crystal	space group	method	result
FeTa2TeS5	#8	r2SCAN+rVV10	unit cell volume (Z = 2) 370.9 Å³
GaAl5SbAs5	Pmm2	MACE-MPA-0 (machine-learned potential)	unit cell volume 291.6 Å³; number of atoms in the cell 12
Sr3FeN3	#176	r2SCAN	unit cell volume (Z = 2) 265.2 Å³; volume per atom 18.94 Å³
MgHgSe2	Cm	MACE-MPA-0 (machine-learned potential)	unit cell volume (16 atoms) 464.8 Å³; volume per atom 29.05 Å³